DFT results

crystal	symmetry	functional	remark	computed total in-gap energy width of surface states [eV]	computed extent of occupied surface states into the band gap [eV]	computed extent of unoccupied surface states into the band gap [eV]
copper magnesium indium telluride CuMgInTe3	C222_1	a search for surface states (r²SCAN+rVV10)	may differ on a face or cut of like energy	0.05	0.05	0.00